r2SCAN predicts that cubic copper manganese sulfide (CuMn<sub>4</sub>S<sub>8</sub>) [No. 216] has an energy above hull of 6 meV/atom, a cohesive energy of 3.89 eV/atom, a states at Fermi level of 0.32 per eV per atom, an unenhanced Sommerfeld coefficient of 9.6 mJ/(mol K²) and a density of 3.85 g/cm³.

PET-OMat, harmonic, at constant volume, on a structure that the potential relaxed and DFT didn't predicts that SrMn(CO3)2 [R-3] has a harmonic heat capacity at 298 K by a learned potential of 164 J/(mol K).

r²SCAN with the coupling to phonons predicts that CrB-type MoB (spin-orbit: if heavy) has a Sommerfeld coefficient γ in r2SCAN, with any correction for spin-orbit coupling of 3.16 mJ/(mol K²). As measured, MoB (phase not stated) has a Sommerfeld coefficient of 2.32 mJ/(mol K²).

r2SCAN gives orthorhombic RuIrZn<sub>6</sub> intermetallic [No. 25] an energy above hull of 28 meV/atom, a cohesive energy of 2.98 eV/atom, a states at Fermi level of 0.28 per eV per atom, an unenhanced Sommerfeld coefficient of 5.36 mJ/(mol K²), a density of 10.51 g/cm³ and a formation energy with spin-orbit coupling of -0.192 eV/atom.

PBEsol+DMFT gives rock-salt TiC an electronic heat capacity coefficient γ of 0.680 mJ/(mol K²). In experiments on it, the Sommerfeld coefficient is 0.51 mJ/(mol K²) (B1 (NaCl type)).

r2SCAN predicts that orthorhombic strontium germanide (Sr<sub>5</sub>Ge<sub>4</sub>) [No. 62] has an energy above hull of 34 meV/atom, a cohesive energy of 3.38 eV/atom, a states at Fermi level of 0.51 per eV per atom, an unenhanced Sommerfeld coefficient of 10.71 mJ/(mol K²) and a density of 4.29 g/cm³.

r2SCAN predicts that LaPtAuCd2 [I4mm] has an energy above hull of 3 meV/atom, a cohesive energy of 3.74 eV/atom, a states at Fermi level of 0.52 per eV per atom, an unenhanced Sommerfeld coefficient of 6.10 mJ/(mol K²), a density of 11.04 g/cm³ and a formation energy with spin-orbit coupling of -0.696 eV/atom.

r²SCAN+rVV10, harmonic, at constant volume gives LaIn3S6 [P21/m] a harmonic heat capacity at 298 K by r2SCAN of 231 J/(mol K).

PBEsol+DMFT gives Sr4Ti4O11 [Pmm2] an electronic heat capacity coefficient γ of 27.55 mJ/(mol K²).

r2SCAN gives tetragonal zirconium cobalt antimonide (Zr<sub>10</sub>CoSb<sub>5</sub>) [No. 97] an energy above hull of 0.0 meV/atom, a cohesive energy of 5.37 eV/atom, a states at Fermi level of 0.51 per eV per atom, an unenhanced Sommerfeld coefficient of 19.4 mJ/(mol K²), a density of 7.59 g/cm³ and a formation energy with spin-orbit coupling of -0.721 eV/atom.

r2SCAN predicts that tetragonal La<sub>5</sub>Mg<sub>4</sub>Ag intermetallic [No. 123] has an energy above hull of 6 meV/atom, a cohesive energy of 3.09 eV/atom, a states at Fermi level of 0.80 per eV per atom, an unenhanced Sommerfeld coefficient of 18.9 mJ/(mol K²) and a density of 4.87 g/cm³.

PBEsol+DMFT predicts that the (110) surface plane of tetragonal MoMn<sub>2</sub>Al intermetallic [No. 123] (4.2 Å film) has an electronic heat capacity coefficient γ of 54.20 mJ/(mol K²).

r2SCAN predicts that cubic indium silicide (InSi<sub>23</sub>) [No. 223] has an isochoric heat capacity (50 K) of 70 J/(mol K), an isochoric heat capacity (100 K) of 202 J/(mol K), an isochoric heat capacity (200 K) of 398 J/(mol K), an isochoric heat capacity (298 K) of 490 J/(mol K), an isochoric heat capacity (600 K) of 569 J/(mol K) and an isochoric heat capacity (1000 K) of 588 J/(mol K).

PBEsol+DMFT predicts that tetragonal Nb<sub>5</sub>Fe intermetallic [No. 123] has an electronic heat capacity coefficient γ of 21.480 mJ/(mol K²).

r²SCAN+U gives monoclinic cesium iron fluoride (CsFeF<sub>3</sub>) [No. 15] a vibrational entropy (50 K) of 16.5 J/(mol K), a vibrational entropy (100 K) of 51.5 J/(mol K), a vibrational entropy (200 K) of 112.0 J/(mol K), a vibrational entropy (298 K) of 155.5 J/(mol K), a vibrational entropy (600 K) of 238.5 J/(mol K) and a vibrational entropy (1000 K) of 301.0 J/(mol K).

PBEsol+DMFT predicts that Co4Ti3Al [Im-3m] (on the lattice of Co4Ti3Fe) has an electronic heat capacity coefficient γ of 44.304 mJ/(mol K²).

r2SCAN gives monoclinic AuY<sub>4</sub>Se<sub>2</sub>S [No. 10] an energy above hull of 30 meV/atom, a cohesive energy of 5.29 eV/atom, a states at Fermi level of 0.54 per eV per atom, an unenhanced Sommerfeld coefficient of 10.16 mJ/(mol K²), a density of 6.42 g/cm³ and a formation energy with spin-orbit coupling of -1.823 eV/atom.

r2SCAN gives hexagonal magnesium iridium phosphide (MgIrP) [No. 189] an energy above hull of 20 meV/atom, a cohesive energy of 4.77 eV/atom, a states at Fermi level of 0.18 per eV per atom, an unenhanced Sommerfeld coefficient of 1.29 mJ/(mol K²), a density of 9.40 g/cm³ and a formation energy with spin-orbit coupling of -0.683 eV/atom.

r2SCAN gives tetragonal Zn<sub>2</sub>InGa<sub>2</sub> intermetallic [No. 139] an energy above hull of 58 meV/atom, a cohesive energy of 2.15 eV/atom, a states at Fermi level of 0.28 per eV per atom, an unenhanced Sommerfeld coefficient of 3.35 mJ/(mol K²) and a density of 6.85 g/cm³.

r2SCAN predicts that orthorhombic MgAu<sub>3</sub>Zn<sub>2</sub> intermetallic [No. 65] has an energy above hull of 8 meV/atom, a cohesive energy of 2.84 eV/atom, a states at Fermi level of 0.23 per eV per atom, an unenhanced Sommerfeld coefficient of 3.24 mJ/(mol K²), a density of 12.75 g/cm³ and a formation energy with spin-orbit coupling of -0.363 eV/atom.

PBEsol gives orthorhombic calcium nickel carbide (CaNiC<sub>2</sub>) [No. 38] a lowest optical phonon at the zone centre (negative if imaginary) of 212.7 cm⁻¹, a mean linear thermal expansion coefficient at 300 K of 9.905 10⁻⁶/K, a mean Grüneisen parameter at 300 K of 1.287, a heat capacity at constant pressure at 300 K of 75.68 J/(mol K) and an entropy at 298.15 K of 73.24 J/(mol K).

r2SCAN predicts that orthorhombic yttrium cobalt boride (Y<sub>2</sub>Co<sub>5</sub>B<sub>4</sub>) [No. 69] has an energy above hull of 24 meV/atom, a cohesive energy of 5.60 eV/atom, a states at Fermi level of 0.29 per eV per atom, an unenhanced Sommerfeld coefficient of 7.5 mJ/(mol K²) and a density of 6.96 g/cm³.

r²SCAN+rVV10, harmonic predicts that AgInSeS [Cc] has a ratio of the lowest phonon gap's upper edge to its lower (1 if there is no gap) by r2SCAN of 1.18, a zero-point energy by r2SCAN of 27.5 meV per atom and a vibrational entropy at 298 K by r2SCAN of 164.4 J/(mol K).

r2SCAN gives monoclinic yttrium manganese scandium sulfide (Y<sub>2</sub>MnScS<sub>6</sub>) [No. 14] a vibrational entropy (50 K) of 23 J/(mol K), a vibrational entropy (100 K) of 84 J/(mol K), a vibrational entropy (200 K) of 203 J/(mol K), a vibrational entropy (298 K) of 290 J/(mol K), a vibrational entropy (600 K) of 456 J/(mol K) and a vibrational entropy (1000 K) of 581 J/(mol K).

PBEsol gives hexagonal barium palladium phosphide (BaPdP) [No. 194] a lowest optical phonon at the zone centre (negative if imaginary) of 64.75 cm⁻¹, a mean linear thermal expansion coefficient at 300 K of 10.77 10⁻⁶/K, a mean Grüneisen parameter at 300 K of 1.413, a heat capacity at constant pressure at 300 K of 73.41 J/(mol K) and an entropy at 298.15 K of 119.04 J/(mol K).

PBEsol+DMFT predicts that trigonal Nb<sub>2</sub>Ta<sub>3</sub>CN<sub>4</sub> [No. 156] has an electronic heat capacity coefficient γ of 6.78 mJ/(mol K²).

PBEsol predicts that cubic strontium indium oxide (Sr<sub>3</sub>InO) [No. 221] has a lowest optical phonon at the zone centre (negative if imaginary) of 83.83 cm⁻¹, a mean linear thermal expansion coefficient at 300 K of 17.47 10⁻⁶/K, a mean Grüneisen parameter at 300 K of 1.504, a heat capacity at constant pressure at 300 K of 125.30 J/(mol K) and an entropy at 298.15 K of 209.35 J/(mol K).

r2SCAN gives tetragonal lanthanum rhodium silicide (LaRhSi<sub>3</sub>) [No. 107] a superconducting gap of 0.34 meV, a gap spread of 66 %, a London penetration depth of 57 nm, a coherence length of 230 nm, a Sommerfeld coefficient with phonon enhancement of 6.6 mJ/(K² mol of formula units) and a states of both spins at Fermi level of 0.37 per eV per atom. In experiments on it, the Sommerfeld coefficient is 6.05 mJ/(mol K²) (BaNiSn3 type, heat capacity).

r2SCAN gives orthorhombic Ba<sub>3</sub>SiO [No. 74] a lowest optical phonon at the zone centre (negative if imaginary) of 13.17 cm⁻¹, a mean linear thermal expansion coefficient at 300 K of 12.73 10⁻⁶/K, a mean Grüneisen parameter at 300 K of 1.225, a heat capacity at constant pressure at 300 K of 121.30 J/(mol K) and an entropy at 298.15 K of 215.35 J/(mol K).

r2SCAN gives hexagonal CaRh<sub>2</sub>Ga<sub>3</sub> intermetallic [No. 191] an energy above hull of 6 meV/atom, a cohesive energy of 4.30 eV/atom, a states at Fermi level of 0.58 per eV per atom, an unenhanced Sommerfeld coefficient of 8.22 mJ/(mol K²) and a density of 7.33 g/cm³.

r2SCAN predicts that Mg3Pd2As2 [Pbcm] has an energy above hull of 69 meV/atom, a cohesive energy of 3.36 eV/atom, a states at Fermi level of 0.17 per eV per atom, an unenhanced Sommerfeld coefficient of 2.80 mJ/(mol K²) and a density of 5.89 g/cm³.

r²SCAN+rVV10, harmonic, at constant volume gives tetragonal VBO<sub>4</sub> [No. 82] a harmonic heat capacity at 298 K by r2SCAN of 90.6 J/(mol K).